First-principles data

Mn1 O16 P4 Sn3 in Pm, monoclinic | r²SCAN+U | volume of the unit cell (24 atoms) 313.2 Å³
As1 Br3 Rb4 in P21, monoclinic | r²SCAN+rVV10 | volume of the unit cell 1235 Å³ | number of atoms in the cell 32